Computed values

Within r2SCAN meta-GGA, Y2RuGe in No. 11 is found to have an optical absorption per unit volume of a small spherical particle in water between 400 and 700 nm of 15 μm²/μm³ and an optical absorption per unit volume of a small spherical particle in water between 700 and 1350 nm of 4.9 μm²/μm³.